Within r2SCAN meta-GGA, TlAgZrF6 [P312, #149] is found to have a quadrupole coupling size (Zr) of 10.8 MHz, a highest NQR line (Zr) of 3.23 MHz, a field gradient Vzz (F) of -2.41 ×10²¹ V/m² and a field gradient's asymmetry (F) of 0.59.

Within the study of a defect (r²SCAN, against HSE06's band edges), an interstitial S atom (S_i) in Zn2SnSiP4 [I-4, #82] is found to have a defect's formation energy in mid-gap, under the growth that favours it of 2.85 eV and an interstitial's formation energy in mid-gap, from its element of 1.85 eV.

Electrons as charge carriers in BiGaO2S [P4mm, #99] was studied in HSE06 with spin–orbit coupling, where its highest power factor over relaxation time (300 K) equals 3.1 ×10¹⁰ W/(m K² s), its highest power factor over relaxation time (600 K) equals 9.4 ×10¹⁰ W/(m K² s) and its highest power factor over relaxation time (900 K) equals 18 ×10¹⁰ W/(m K² s).

BaV6O11 [Cmcm, #63] was studied in r²SCAN+U and HSE06, where its highest polar longitudinal frequency equals 740 cm-1.

Ag4PbSiS6 [Cm, #8] was studied in GGA-PBEsol, where its formation energy equals -0.23 eV/atom.

Within r2SCAN meta-GGA, RhPt8 [I4/mmm, #139] is found to have a plasma frequency of 7.04 eV, a rms Fermi velocity of 4.89 ×10⁵ m/s, a resistivity times mean free path of 5.71 ×10⁻¹⁶ Ω m², a lowest plasma frequency of 6.96 eV, a highest plasma frequency of 7.18 eV and a resistivity times mean free path along best axis of 5.53 ×10⁻¹⁶ Ω m².

The (001) surface of BaPd2Si2 [Cmcm] (ending in half a plane of Ba over Si) was studied in r2SCAN meta-GGA, where its tensile surface stress averaged over directions equals -0.1 N/m.

Within r2SCAN meta-GGA, Ca2Ni4Sb3As [P-4m2, #115] is found to have a field gradient Vzz (Ca) of 0.43 ×10²¹ V/m², a field gradient's asymmetry (Ca) of 0.58, a quadrupole coupling size (Ca) of 0.428 MHz, a highest NQR line (Ca) of 0.089 MHz, a field gradient Vzz (As) of -12.1 ×10²¹ V/m² and a field gradient's asymmetry (As) of 0.00.

Sr2MgZn4Si3 [P-4m2, #115] was studied in r2SCAN meta-GGA, where its elastic constant (C11) equals 126 GPa, its elastic constant (C12) equals 30.6 GPa, its elastic constant (C13) equals 35.8 GPa, its elastic constant (C33) equals 127 GPa, its elastic constant (C44) equals 52.7 GPa and its elastic constant (C66) equals 45.6 GPa.

P-type transport in HoAgPb [P63mc, #186] was studied in r²SCAN with spin–orbit coupling (remark: The undoped crystal's own electrons and holes change the coefficient by 10 μV/K or more up to 10²⁰ per cm³ at 300 K, up to 10²¹ at 600 K and up to 10²¹ at 900 K, and the second set's often at heavier doping and lower temperature too. Those values, of which some even have their sign reversed, hang on the overlap, and on giving electrons and holes the same relaxation time. r2SCAN can close a real gap), where its Seebeck coefficient at 900 K (doping 1e+18 per cm³) equals -34 μV/K, its Seebeck coefficient at 900 K (doping 1e+19 per cm³) equals -33 μV/K, its Seebeck coefficient at 900 K (doping 1e+20 per cm³) equals -31 μV/K and its Seebeck coefficient at 900 K (doping 1e+21 per cm³) equals 19 μV/K.

the (11-1) Pd5As surface [C2/m, #12] (terminated by 2 Pd, with Pd beneath and, on the other side, Pd-terminated, with Pd and Pd beneath) was studied in r2SCAN meta-GGA, where its mean surface energy equals 1.50 J/m² and its mean tensile surface stress averaged over directions equals 1.6 N/m.

Within r2SCAN meta-GGA, LaYNi4In2 [Pmm2, #25] is found to have a calculated band gap of 0.00 eV.

Within r2SCAN meta-GGA, Zr8NS2 [C2/m, #12] is found to have a states at the Fermi level of 0.87 per eV per atom.

PbYInCl6 [P-31c, #163] was studied in r²SCAN+rVV10, where its electrons per atom (filled shells, Pb 6s) equals 2.0, its band centre from the valence band top (filled shells, Pb 6s) equals -6.53 eV, its electrons per atom (filled shells, Pb 6p) equals 1.2, its electrons per atom (filled shells, Y 4d) equals 1.6, its electrons per atom (filled shells, In 5s) equals 2.0 and its band centre from the valence band top (filled shells, In 5s) equals -1.70 eV.

Within r2SCAN meta-GGA, Ca9Sb2(BO3)3As [P63/mcm] is found to have a density of 3.33 g/cm³, an energy above competing phases of 4 meV/atom and a cohesive energy of 5.56 eV/atom.

Within r2SCAN meta-GGA, FeU2Se5 [C2/c, #15] is found to have an elastic constant (C44) of 40.5 GPa, an elastic constant (C55) of 42.7 GPa, an elastic constant (C66) of 31.9 GPa, an elastic constant (C15) of 2.5 GPa, an elastic constant (C25) of -1.0 GPa and an elastic constant (C35) of 1.0 GPa.

Mg6Ag2Zn [Immm, #71] was studied in r2SCAN meta-GGA, where its formation energy equals -0.09 eV/atom.

MgZr3Ti2 [P4/mmm, #123] was studied in r2SCAN meta-GGA, where its formation energy equals 0.03 eV/atom.

AgAuCr2Se4 [P-6m2, #187] was studied in r2SCAN meta-GGA, where its electrons per atom (filled shells, Se 4p) equals 4.6 and its band centre from the valence band top (filled shells, Se 4p) equals -3.27 eV.

VMoRh6 [P4/mmm, #123] was studied in r2SCAN meta-GGA, where its resistivity times mean free path along worst axis equals 9.73 ×10⁻¹⁶ Ω m².

C49 ZrSi2(010)/cubic MgRh2O4(100) was studied in r²SCAN+rVV10, where its shortest distance across equals 1.75 Å.

Within r2SCAN meta-GGA, the (0001) BaAl2Si2O8 surface [P-3, #147] (terminated by a half-occupied layer of Ba, with 3 O beneath) is found to have a surface energy of 0.66 J/m2.

WInO4 [Cmmm] (+1% biaxial strain in the (001) plane) was studied in HSE06 hybrid DFT, where its lowest optical phonon at the zone centre (negative if imaginary) equals 101.6 cm⁻¹.

Ba5SrPt3 [P2/m] was studied in r2SCAN meta-GGA, where its plasma frequency equals 1.83 eV, its rms Fermi velocity equals 4.12 ×10⁵ m/s, its resistivity times mean free path equals 62.1 ×10⁻¹⁶ Ω m², its lowest plasma frequency equals 1.70 eV, its highest plasma frequency equals 1.97 eV and its resistivity times mean free path along best axis equals 53.1 ×10⁻¹⁶ Ω m².